r²SCAN gives Sc₄Ir₂PdZn (R3̄m) a G-modulus of 49.5 GPa, a Young's modulus of elasticity of 133 GPa, a Poisson's ratio of 0.34, a D_calc of 8.86 g cm⁻³, an incompressibility K of 138 GPa and an A_U of 0.40.

r²SCAN+rVV10 predicts that trigonal AlPO₄(101̄0) deposited on rhombohedral IrF₃(011̄2), lattice match 2 has an interfacial work of separation of 1.28 J/m2, a minimum interfacial distance of 1.73 Å and a dipole-induced potential shift at the interface of 0.963 eV.

r²SCAN gives Y₄IrPd₂ (R3̄m) a hyperbolic spectral bandwidth Δ(ħω) of 0.00 eV and an avg. Im ε_inter for λ from 800 to 2500 nm of 38.

DFT-LDA gives Cd₂SbAsS₄Br₂ (Cm) a m_h* (harmonic average over directions) of 0.983 m₀.

r²SCAN gives Ag₄InGa (C2/m) an Ag 4d orbital occupancy per atom of 9.8, an E_F-referenced center of mass of the occupied Ag 4d partial DOS of -5.08 eV, an In 5s orbital occupancy per atom of 1.3, an E_F-referenced center of mass of the occupied In 5s partial DOS of -5.76 eV, an In 5p orbital occupancy per atom of 2.4 and an E_F-referenced center of mass of the occupied In 5p partial DOS of -3.32 eV.

r²SCAN with HSE06 band edges predicts that a hydrogen interstitial (Hᵢ) in La₃YO₆ (R3̄) has a (+1/-1) level relative to the valence band maximum of 3.27 eV and a (+1/-1) level's depth below the conduction band minimum of 2.11 eV.

r²SCAN+rVV10 predicts that Cd2TeSe (R3m) has an avg. Bader charge (Cd) of 0.71 e, an avg. Bader charge (Te) of -0.61 e and an avg. Bader charge (Se) of -0.81 e.

r²SCAN predicts that Hf₂ZrNiPd₃As₄ (Pm) has a Pd 4d orbital occupancy per atom of 9.2, an E_F-referenced center of mass of the occupied Pd 4d partial DOS of -3.90 eV, an As 4s orbital occupancy per atom of 1.5, an E_F-referenced center of mass of the occupied As 4s partial DOS of -12.12 eV, an As 4p orbital occupancy per atom of 3.7 and an E_F-referenced center of mass of the occupied As 4p partial DOS of -4.26 eV.

rVV10 predicts that C₃₀H₁₅IN₉ (P1) (at 3 GPa) has a longest I bond length in the first coordination shell of 2.095 Å and a (V − V_0)/V_0 of -13.76 %.

r²SCAN+rVV10 shifted to the HSE06 gap predicts that AgW2O2F9 (P2/c) has a n_∞ of 1.71, an electronic dielectric constant of 2.93, a refractive index at 589 nm of 1.74, a long-wavelength refractive-index anisotropy of 0.110, an optical birefringence at 589 nm of 0.115 and an Abbe coefficient of 44.

r²SCAN+rVV10 gives AcH₂At (P3̄m1) an electron affinity of the monolayer of 3.31 eV, a monolayer thickness excluding van der Waals radii of 8.38 Å, a layer strain upon isolation from the bulk of 0.0 %, a basal spacing of the crystal of 11.89 Å and a nearest atom-pair distance across the interlayer gap of 4.29 Å.

HSE predicts that a nitrogen vacancy (VN) in Ca₄GeN₄ (P2₁/c) (site 4e at 0.09 0.75 0.51) (remark: further charges may be stable) has a (+3/+2) level relative to the valence band maximum of 0.48 eV, a (+3/+2) level's depth below the conduction band minimum of 1.98 eV, a (+2/+1) level relative to the valence band maximum of 0.80 eV, a (+2/+1) level's depth below the conduction band minimum of 1.66 eV, a (+1/0) level relative to the valence band maximum of 2.43 eV and a (+1/0) level's depth below the conduction band minimum of 0.02 eV.

r²SCAN gives Sc₄In₂O₉ (P3̄c1) an average Bader volume of Sc of 8.5 Å^3, an average Bader volume of In of 11.9 Å^3 and an average Bader volume of O of 13.7 Å^3.

r²SCAN+rVV10 gives tetragonal BaWO₄(001) deposited on cubic InP(100) an interfacial work of separation of 0.81 J/m2, a minimum interfacial distance of 2.37 Å and a dipole-induced potential shift at the interface of -0.88 eV.

r²SCAN+rVV10 predicts that trigonal Ta₂C(0001) deposited on cubic LaNi₂(111) has a minimum interfacial distance of 2.70 Å and a Φ(Ta₂C) − Φ(LaNi₂) of 1.71 eV.

r²SCAN predicts that normal spinel MgIn₂S₄ (at 300 K) has a cubic-to-harmonic force ratio in percent at classical thermal displacements of 19, a four-phonon percentage of the total scattering rate of heat-carrying phonons of 8 and a percentage contribution of tunneling to thermal conductivity of 6.

r²SCAN gives MgAgGa (P6̄m2) a Drude plasma frequency of 7.07 eV, a root-mean-square Fermi velocity of 11.0 ×10⁵ m/s, a ρ_0λ product of 11.4 ×10⁻¹⁶ Ω m², a smallest intraband plasma frequency of 6.67 eV, a plasma frequency along the direction where it is highest of 7.81 eV and a ρ_0λ along the best axis of 9.45 ×10⁻¹⁶ Ω m².

r²SCAN+rVV10 with HSE06 band edges gives silicon replacing aluminum (SiAl) in AgCuAl₂Te₄ (I4̄2m) an unpaired electron number in the q = +1 state of 0.00, an unpaired electron number in the q = 0 state of 1 and an unpaired electron number in the q = -1 state of 0.00.

r²SCAN+rVV10 gives the (111) face of Rb₃BAs₂ (C2/c) a γ_surf of 0.24 J/m2.

r²SCAN predicts that Y₂CuAgO₄ (P6̄m2) has a volume per atom of 15.9 A^3/atom.

r²SCAN predicts that Ca3RhZn3 (C2/m) has an orbital-resolved DOS at E_F for Ca 3d (eV⁻¹ per Ca atom) of 0.59, an orbital-resolved DOS at E_F for Rh 4d (eV⁻¹ per Rh atom) of 0.43 and an orbital-resolved DOS at E_F for Zn 3d (eV⁻¹ per Zn atom) of 0.008.

r²SCAN+rVV10 predicts that Fe2SeS (P4mm) has a volume per atom of 19.6 A^3/atom.

r²SCAN gives Mn2TiS4 (C2/m) a K_0 of 70 GPa.

r²SCAN predicts that Ba₂RhPdGe (P4/nmm) has a K_0 of 41 GPa.

HSE06 + SOC predicts that holes in Li₃NbO₄ (P2/c) has a peak thermoelectric power factor per relaxation time at 300 K of 17 ×10¹⁰ W/(m K² s), a peak thermoelectric power factor per relaxation time at 600 K of 30 ×10¹⁰ W/(m K² s) and a peak thermoelectric power factor per relaxation time at 900 K of 35 ×10¹⁰ W/(m K² s).

AM05 gives ScTi₅ (P6̄2m) a mean density of states in a window of roughly ±0.4 eV centred on E_F of 1.224 states/eV per atom.

HSE06+D3 gives beta-InSe (P63/mmc) (temperature: 300) a lattice thermal conductivity along the c axis at 300 K (BTE, HSE06) of 2.11 W m⁻¹ K⁻¹. When InSe (γ, R3m) is measured, the thermal conductivity is 1.74 W/(m K) (along c).

HSE gives 6H-SrIrO3 (C2/c) a calculated direct band gap of 0.33 eV.

PBE0 gives the oxygen-vacancy pair (ON–VB) in BN (F4̄3m) a binding energy (O_N⁺¹ + V_B⁰ → (O_N–V_B)⁺¹, > 0 is attractive) of 1.29 eV, a binding energy (O_N⁺¹ + V_B⁻¹ → (O_N–V_B)⁰, > 0 is attractive) of 2.90 eV and a binding energy (O_N⁺¹ + V_B⁻² → (O_N–V_B)⁻¹, > 0 is attractive) of 3.53 eV.

r²SCAN + SOC gives Li₇Ge₂ (Cmmm) (remark: The undoped crystal's own electrons and holes change the coefficient by 10 μV/K or more up to 10²¹ per cm³ at 300 K, up to 10²¹ at 600 K and up to 10²¹ at 900 K, and the second set's often at heavier doping and lower temperature too. Those values, of which some even have their sign reversed, hang on the overlap, and on giving electrons and holes the same relaxation time. r2SCAN can close a real gap. HSE06 gives these bands no gap) a S_c (undoped, 300 K) of -1 uV/K, a S_c (undoped, 600 K) of -2 uV/K and a S_c (undoped, 900 K) of -1 uV/K.

r²SCAN gives the (001) face of SrMgPdSn₂ (P4/nmm) (terminated by Pd over 2 Sn) a work function of 4.62 eV.

r²SCAN + SOC gives electrons in Mg3HgS4 (P-43m) a Seebeck coefficient S at T = 300 K and doping concentration 1e+18 cm⁻³ of -309 uV/K, a Seebeck coefficient S at T = 300 K and doping concentration 1e+19 cm⁻³ of -133 uV/K and a Seebeck coefficient S at T = 300 K and doping concentration 1e+20 cm⁻³ of -36 uV/K.